When SmYbS3 in Cmcm is calculated with r2SCAN, the M_tot (excl. Sm 4f) is 0.00 μB per formula unit.